Simulation summary

## trigonal CrCeF6 [P312]
r²SCAN+U results
unit cell volume: 120.4 Å³
number of formula units Z: 1

## tetragonal Au2SrO4 [I41/a]
r²SCAN results
unit cell volume (28 atoms): 393.4 Å³

## hexagonal CaS (calcium sulfide) [P63/mmc]
GGA-PBE results
unit cell volume: 113.1 Å³
number of atoms in the cell: 4

## cubic ordered GaSb0.75As0.25 [P-43m]
GGA-PBE results
unit cell volume (8 atoms): 227.0 Å³